Simulation summary

Ti3W2PtB8 (Pmmm) / r²SCAN / volume of the conventional unit cell (14 atoms) 133.8 Å³
In4SiO8 (C2/m, no. 12) / r²SCAN / volume of the conventional unit cell (Z = 2) 338.4 Å³
CuSbTe2 (R-3m, no. 166) / SevenNet-0 (machine-learned potential) / unit-cell volume (hexagonal axes, Z = 3) 311.4 Å³ / volume per atom 25.95 Å³
CS14 (R-3m) / r2SCAN+D3(BJ) / cell volume V (hexagonal axes, Z = 3) 1151 Å³
Y2GaC (R-3m, no. 166) / r2SCAN+SOC / unit cell volume (hexagonal axes) 255.3 Å³ / number of atoms in the cell 12
TiAu4 (I4/m, no. 87) / PET-OMAD-S (machine-learned potential) / unit-cell volume 164.6 Å³ / number of formula units Z 2
Ti3NTe (Cmcm) / r²SCAN / unit cell volume 300.6 Å³ / number of formula units Z 4
Lu2TaS6 (P-31m, no. 162) / r2SCAN+D4 / unit cell volume 205.5 Å³ / number of atoms in the cell 9 / volume per atom 22.83 Å³
Pd (Fm-3m) / PET-OMAD-S (machine-learned potential) / unit cell volume 58.14 Å³ / number of atoms in the cell 4
SiBr2 (C2/c, no. 15) / r2SCAN+rVV10 / volume of the unit cell 2415 Å³ / number of atoms in the cell 72
Bi2NiO2F4 (I4/mmm) / r²SCAN / unit cell volume (18 atoms) 232.6 Å³
Mo5Ni6Al (Immm, no. 71) / GGA-PBEsol / volume of the unit cell (24 atoms) 303.6 Å³
ZrRh8Sb2 (Immm) / r²SCAN / cell volume 353.0 Å³ / number of formula units Z 2
MnFePt2Ni8 (C2/m, no. 12) / PET-OMat-S (machine-learned potential) / unit-cell volume (24 atoms) 286.4 Å³
NaMn2InSe4 (I-42m, no. 121) / SevenNet-l3i5 (machine-learned potential) / volume of the unit cell (16 atoms) 457.0 Å³
Nd2Ru2Al2B (I4/mmm) / GGA-PBE / unit cell volume 276.2 Å³ / number of atoms in the cell 14
Ti2MnBe (Fm-3m) / GGA-PBE / volume of the unit cell (16 atoms) 208.8 Å³ / volume per atom 13.05 Å³
Ba2CaSi4B2O14 (I-42m) / r²SCAN / unit cell volume 1234 Å³ / number of formula units Z 4
ordered ZnGa0.5Al0.5 (C2/m, no. 12) / LDA / cell volume 117.9 Å³ / number of atoms in the cell 8
Li4Nb3V3Sb2O16 (Cm, no. 8) / r2SCAN+U / unit-cell volume 666.4 Å³ / number of formula units Z 2 / volume per atom 11.90 Å³
CsPbTlCl6 (P312, no. 149) / r²SCAN / volume of the unit cell (Z = 1) 341.2 Å³
InAl2P3 (Immm) / HSE03 / unit cell volume 210.9 Å³ / number of formula units Z 2
BaLaIn2 (Pmmn) / GGA-PBE / unit cell volume (Z = 2) 298.0 Å³ / volume per atom 37.25 Å³
La6Sb3Te2Se (C2/m) / r2SCAN+rVV10 / unit-cell volume (24 atoms) 800.4 Å³
Fe2NiGa (P42/mmc, no. 131) / GGA-PBE / unit-cell volume 95.52 Å³ / number of formula units Z 2
Au4MoO4 (P21/c, no. 14) / r²SCAN / volume of the unit cell (72 atoms) 1063 Å³
rocksalt TaN / GGA-PBEsol / unit cell volume 83.96 Å³ / number of formula units Z 4 / volume per atom 10.50 Å³
NaBrF4 (I-4, no. 82) / GGA-PBEsol (remark: doubtful) / unit-cell volume 240.9 Å³ / number of atoms in the cell 12
Ta2NbAu6 (R-3m, no. 166) / HSE06 / cell volume (hexagonal axes) 461.2 Å³ / number of atoms in the cell 27 / volume per atom 17.08 Å³
ScRhAu2 (P4/mmm, no. 123) / HSE06 / unit cell volume 66.05 Å³ / number of formula units Z 1 / volume per atom 16.51 Å³
Li2Ni19Si6O32 (C2/m) / r²SCAN / unit-cell volume 1077 Å³ / number of formula units Z 2
GdCrB4 (Pbam, no. 55) / r²SCAN / unit cell volume (24 atoms) 240.2 Å³